Computed values

With HSE06, we obtain for Mg4MnPd5 (P4/mmm) (remark: not the ground state) a volume of the unit cell of 157.8 Å³ and a number of atoms in the cell of 10.

Calculations on hexagonal CoFeSi (P6₃/mmc) with MACE-MPA-0 (machine-learned potential) yield a volume of the unit cell (Z = 2) of 66.91 Å³.

With r2SCAN+U, we obtain for monoclinic CoNiCa₂Si₄O₁₂ (C2) a volume of the unit cell (40 atoms) of 441.2 Å³ and a volume per atom of 11.03 Å³.

With HSE06, we obtain for rhombohedral Be₄HgSSe₄ (R3m) a volume of the unit cell (hexagonal axes) of 556.4 Å³, a number of atoms in the cell of 30 and a volume per atom of 18.55 Å³.

With r2SCAN, we obtain for rhombohedral Pd₈NiCa₃ (R3̄m) a volume of the unit cell (hexagonal axes) of 643.0 Å³ and a number of atoms in the cell of 36.

With PET-OMAD-S (machine-learned potential), we obtain for rhombohedral Ag₃Na₃As₂ (R3̄m) a volume of the unit cell (hexagonal axes) of 542.8 Å³ and a number of atoms in the cell of 24.

Calculations on GaAlP2 (R3m) with LDA yield a volume of the unit cell (hexagonal axes) of 240.2 Å³, a number of formula units Z of 3 and a volume per atom of 20.01 Å³.

Calculations on Ga4Se3S (P63mc) with r2SCAN+D3(BJ) yield a volume of the unit cell of 380.2 Å³, a number of formula units Z of 2 and a volume per atom of 23.76 Å³.

Calculations on Pb3Sn2ZnTe6 (C2/m) with MACE-MPA-0 (machine-learned potential) yield a volume of the unit cell (Z = 2) of 787.3 Å³.

Calculations on WTiO4 (Cmmm) with MACE-MPA-0 (machine-learned potential) (remark: doubtful: it relaxed to a cell whose proportions differ from the given one's by over 8%) yield a volume of the unit cell (12 atoms) of 138.7 Å³.

With PET-OMat-S (machine-learned potential), we obtain for ferroelectric LiTaO3 (R3c) a volume of the unit cell (hexagonal axes) of 324.7 Å³ and a number of formula units Z of 6.

With r2SCAN, we obtain for ScMgSbTe (P4/mmm) a volume of the unit cell of 104.0 Å³ and a number of atoms in the cell of 4.

Calculations on hexagonal AgCo (P6̄m2) with PBE+D2 yield a volume of the unit cell of 28.13 Å³, a number of formula units Z of 1 and a volume per atom of 14.07 Å³.

With PBE, we obtain for tetragonal Ge₂TeS (P4/mmm) a volume of the unit cell (4 atoms) of 95.99 Å³.

Calculations on rhombohedral TaV₂MoC₄ (R3m) with PET-OMat-S (machine-learned potential) yield a volume of the unit cell (hexagonal axes) of 238.8 Å³, a number of atoms in the cell of 24 and a volume per atom of 9.952 Å³.

Calculations on rhombohedral GaAlO₃ (R3c) with MACE-MPA-0 (machine-learned potential) yield a volume of the unit cell (hexagonal axes, 30 atoms) of 279.4 Å³.

Calculations on cubic GaPtTiLi (F4̄3m) with PET-OMAD-S (machine-learned potential) yield a volume of the unit cell of 223.2 Å³ and a number of atoms in the cell of 16.

Calculations on cubic GaAl₃As₄ (P4̄3m) with PET-OMAD-S (machine-learned potential) yield a volume of the unit cell of 183.0 Å³ and a number of atoms in the cell of 8.

Calculations on M'-dysprosium orthotantalate with PBE yield a volume of the unit cell of 152.2 Å³ and a number of formula units Z of 2.

With PBEsol, we obtain for tetragonal BiTeO (I4/mmm) a volume of the unit cell of 279.0 Å³ and a number of formula units Z of 4.

With r2SCAN, we obtain for tetragonal Pd₃Co (P4/nmm) a volume of the unit cell (Z = 2) of 112.0 Å³.

With r2SCAN, we obtain for hexagonal GaScS₂ (P6₃/mmc) a volume of the unit cell of 168.1 Å³, a number of atoms in the cell of 8 and a volume per atom of 21.01 Å³.

With PET-MAD-S 1.6 (machine-learned potential), we obtain for orthorhombic MoW₂S₃O₆ (Cmmm) a volume of the unit cell (Z = 2) of 435.6 Å³.

With HSE06, we obtain for tetragonal Al₃Cu₄W (I4/mmm) a volume of the unit cell of 213.6 Å³ and a number of atoms in the cell of 16.